DFT results

At the r²SCAN level, orthorhombic InSnF₅ [No. 71] shows an enthalpy of formation of -2.55 eV atom⁻¹.
According to r2SCAN+U, cubic ZnCoFe₄O₈ [No. 216] has an enthalpy of formation of -1.65 eV atom⁻¹.
At the r2SCANh level, zinc blende BeS [No. 216] shows an enthalpy of formation of -1.25 eV atom⁻¹. When it is measured, the formation enthalpy is -55.8 kcal/mol (298 K).
According to r2SCAN+D4, tetragonal ordered Rb₂Te₀.₅Se₀.₅ [No. 123] has an enthalpy of formation of -1.21 eV atom⁻¹.
At the r²SCAN level, monoclinic Ba₉B₆₀O₂₀ [No. 4] shows an enthalpy of formation of -1.30 eV atom⁻¹.
At the r²SCAN level, tetragonal Pd₆AgGe [No. 123] shows an enthalpy of formation of -0.18 eV atom⁻¹.
At the r2SCAN+rVV10 level, tetragonal CuMg₂AlSe₄ [No. 121] shows an enthalpy of formation of -1.08 eV atom⁻¹.
At the r2SCAN0 level, hexagonal ScNb₃O₆ [No. 182] shows an enthalpy of formation of -3.01 eV atom⁻¹.
According to r²SCAN, tetragonal Pd₅Zn₄In [No. 123] has an enthalpy of formation of -0.58 eV atom⁻¹.
At the GGA-PBEsol level, tetragonal Pt₂PdGa [No. 123] shows an enthalpy of formation of -0.40 eV atom⁻¹.
At the r²SCAN level, monoclinic LaAg₂In₃ [No. 12] shows an enthalpy of formation of -0.34 eV atom⁻¹.
At the r²SCAN level, rhombohedral BaYMg₂Au₄ [No. 166] shows an enthalpy of formation of -0.72 eV atom⁻¹.
At the r2SCAN+U level, YTiO3 [Cc] shows an enthalpy of formation of -3.55 eV atom⁻¹.
At the B3LYP level, tetragonal Ca₂TiO₄ [No. 139] shows an enthalpy of formation of -3.35 eV atom⁻¹.
At the r2SCAN+rVV10 level, triclinic C₄H₂₀B₆N₂O₁₄ [No. 2] shows an enthalpy of formation of -1.27 eV atom⁻¹.
According to MS2, α-ThC₂ [No. 15] has an enthalpy of formation of -0.23 eV atom⁻¹. As measured, it has a formation enthalpy of -117.2 kJ/mol (monoclinic, 298 K).
According to LDA, trigonal Hf₂Zr₂P [No. 164] has an enthalpy of formation of -0.46 eV atom⁻¹.
According to MACE-MPA-0 (machine-learned potential), tetragonal SmCoSi [No. 129] has an enthalpy of formation of -0.71 eV atom⁻¹.
According to GGA-PBEsol, triclinic In₂PbI₃Cl₃ [No. 1] has an enthalpy of formation of -0.87 eV atom⁻¹.
At the MACE-MPA-0 (machine-learned potential) level, InCoCu2Sn8 [I4/mmm] shows an enthalpy of formation of 0.06 eV atom⁻¹.
At the PET-OMat-S (machine-learned potential) level, trigonal ordered PtSi₀.₅Ge₁.₅ [No. 156] shows an enthalpy of formation of -0.11 eV atom⁻¹.
At the r²SCAN level, monoclinic Pd₂Ag₄Au₅ [No. 12] shows an enthalpy of formation of -0.05 eV atom⁻¹.
At the r2SCAN+rVV10 level, triclinic C₁₅H₆F₃NO₆S [No. 2] shows an enthalpy of formation of -0.48 eV atom⁻¹.
At the r²SCAN level, trigonal CaBiF₆ [No. 147] (remark: doubtful: it includes the strain energy of another functional's geometry) shows an enthalpy of formation of -2.77 eV atom⁻¹.